Computed values

Ca3Ni (Cmcm); r2SCAN+rVV10; elastic stiffness C44 10.5 GPa; elastic stiffness C55 18.7 GPa; elastic stiffness C66 15.2 GPa
C2 Sb1 Sc4 (Cmcm); r2SCAN; elastic stiffness C11 178 GPa; elastic stiffness C12 81.8 GPa; elastic stiffness C13 75.5 GPa; elastic stiffness C22 183 GPa; elastic stiffness C23 68.8 GPa; elastic stiffness C33 187 GPa
In(IO3)2(OH)·H2O (P-1); r2SCAN+rVV10; elastic stiffness C45 4.9 GPa; elastic stiffness C46 -2.6 GPa; elastic stiffness C56 -4.2 GPa
P2 Pd1 S6 (C2); r2SCAN+rVV10 and r2SCAN; elastic stiffness C11 101 GPa; elastic stiffness C12 27.4 GPa; elastic stiffness C13 5.3 GPa; elastic stiffness C22 101 GPa; elastic stiffness C23 5.9 GPa; elastic stiffness C33 33.9 GPa
As2 Si1 Te4 (R-3m); r2SCAN+rVV10; elastic stiffness C11 106 GPa; elastic stiffness C12 21.5 GPa; elastic stiffness C13 23.7 GPa; elastic stiffness C33 43.0 GPa; elastic stiffness C44 30.9 GPa; elastic stiffness C14 14.5 GPa
Ta2VB2 (P4/mbm); r2SCAN; elastic stiffness C11 555 GPa; elastic stiffness C12 129 GPa; elastic stiffness C13 154 GPa; elastic stiffness C33 514 GPa; elastic stiffness C44 237 GPa; elastic stiffness C66 185 GPa
In5 Sc4 Zn2 (P2/m); r2SCAN; elastic stiffness C44 63.2 GPa; elastic stiffness C55 27.8 GPa; elastic stiffness C66 69.8 GPa; elastic stiffness C15 -17.4 GPa; elastic stiffness C25 -0.3 GPa; elastic stiffness C35 8.7 GPa
La2 O6 Te1 (P212121); r2SCAN; elastic stiffness C44 40.2 GPa; elastic stiffness C55 51.0 GPa; elastic stiffness C66 60.6 GPa
Pd3 Rh1 Si2 (Pmc21); r2SCAN; elastic stiffness C44 29.5 GPa; elastic stiffness C55 113 GPa; elastic stiffness C66 66.0 GPa
Ag5 O4 Te1 (C2/m); r2SCAN; elastic stiffness C46 -1.3 GPa
C4H12N14O2 (P21/c); r2SCAN+rVV10; elastic stiffness C46 -0.9 GPa
Ir4 Ru1 Ti5 (P4/mmm); r2SCAN (remark: elastically unstable); elastic stiffness C11 213 GPa; elastic stiffness C12 319 GPa; elastic stiffness C13 163 GPa; elastic stiffness C33 412 GPa; elastic stiffness C44 86.3 GPa; elastic stiffness C66 87.7 GPa
Ni1 O24 P6 W3 (P1); r2SCAN+U; elastic stiffness C45 4.8 GPa; elastic stiffness C46 5.3 GPa; elastic stiffness C56 10.7 GPa
MgNiRh (Imma); r2SCAN; elastic stiffness C11 245 GPa; elastic stiffness C12 90.0 GPa; elastic stiffness C13 109 GPa; elastic stiffness C22 271 GPa; elastic stiffness C23 126 GPa; elastic stiffness C33 224 GPa
Al2 Mn1 O6 Ti1 (R3); r2SCAN+U and HSE06; elastic stiffness C11 399 GPa; elastic stiffness C12 179 GPa; elastic stiffness C13 113 GPa; elastic stiffness C33 333 GPa; elastic stiffness C44 94.4 GPa; elastic stiffness C14 20.7 GPa
C9H10N3O9Sm (P-1); r2SCAN+rVV10; elastic stiffness C11 49.9 GPa; elastic stiffness C12 24.8 GPa; elastic stiffness C13 23.0 GPa; elastic stiffness C22 31.2 GPa; elastic stiffness C23 20.4 GPa; elastic stiffness C33 37.7 GPa
Bi2 Cu1 F12 (P-1); r2SCAN+rVV10; elastic stiffness C45 4.4 GPa; elastic stiffness C46 2.1 GPa; elastic stiffness C56 -3.4 GPa
F6 Fe1 Sn1 (P-1); r2SCAN+U; elastic stiffness C11 45.2 GPa; elastic stiffness C12 -6.5 GPa; elastic stiffness C13 21.0 GPa; elastic stiffness C22 43.9 GPa; elastic stiffness C23 26.6 GPa; elastic stiffness C33 75.4 GPa
Au1 Ba2 Ga1 N1 (P21/m); r2SCAN+rVV10; elastic stiffness C46 -0.4 GPa
As5 Au1 Ba8 (I-4); r2SCAN+rVV10; elastic stiffness C11 68.3 GPa; elastic stiffness C12 14.5 GPa; elastic stiffness C13 15.2 GPa; elastic stiffness C33 68.5 GPa; elastic stiffness C44 16.2 GPa; elastic stiffness C66 14.6 GPa
C22H24La2O16 (P-1); r2SCAN+rVV10; elastic stiffness C45 1.1 GPa; elastic stiffness C46 0.3 GPa; elastic stiffness C56 -1.1 GPa
As5 La4 Zr1 (I4); r2SCAN+rVV10; elastic stiffness C11 174 GPa; elastic stiffness C12 43.5 GPa; elastic stiffness C13 24.8 GPa; elastic stiffness C33 164 GPa; elastic stiffness C44 33.4 GPa; elastic stiffness C66 51.8 GPa
As1 Ba1 In1 (Pnma); r2SCAN+rVV10; elastic stiffness C44 23.4 GPa; elastic stiffness C55 25.1 GPa; elastic stiffness C66 30.3 GPa
Bi1 Zr5 (Cmmm); r2SCAN; elastic stiffness C44 46.3 GPa; elastic stiffness C55 79.3 GPa; elastic stiffness C66 39.4 GPa
Ca2MnN2 (C2/m); r2SCAN; elastic stiffness C46 -7.0 GPa
As4 Ba2 Ni3 (Fmmm); r2SCAN; elastic stiffness C44 4.5 GPa; elastic stiffness C55 25.3 GPa; elastic stiffness C66 24.6 GPa
Pt2 Rh5 W1 (I4/mmm); r2SCAN; elastic stiffness C11 443 GPa; elastic stiffness C12 220 GPa; elastic stiffness C13 202 GPa; elastic stiffness C33 425 GPa; elastic stiffness C44 155 GPa; elastic stiffness C66 202 GPa
Al1 Ga1 La4 Zn2 (R-3m); r2SCAN; elastic stiffness C11 92.2 GPa; elastic stiffness C12 33.5 GPa; elastic stiffness C13 25.9 GPa; elastic stiffness C33 98.7 GPa; elastic stiffness C44 23.3 GPa; elastic stiffness C14 -8.7 GPa
Co3 Ga1 Sm3 (Cmcm); r2SCAN; elastic stiffness C44 24.1 GPa; elastic stiffness C55 16.6 GPa; elastic stiffness C66 23.4 GPa
PtCuGa4 (P4/mmm); r2SCAN; elastic stiffness C11 152 GPa; elastic stiffness C12 69.2 GPa; elastic stiffness C13 98.2 GPa; elastic stiffness C33 147 GPa; elastic stiffness C44 41.1 GPa; elastic stiffness C66 22.9 GPa
AgPd2Te4 (P2/m); r2SCAN+rVV10; elastic stiffness C46 4.8 GPa
Pt1 Rh1 Sr4 (C2/c); r2SCAN; elastic stiffness C11 61.5 GPa; elastic stiffness C12 15.1 GPa; elastic stiffness C13 19.4 GPa; elastic stiffness C22 54.5 GPa; elastic stiffness C23 20.1 GPa; elastic stiffness C33 62.7 GPa